Crystal  Symmetry  Method  Unit cell volume (32 atoms) [Å³]  Volume per atom [Å³]
Nd5As2Te  I4/mcm  GGA-PBE  900.8  28.15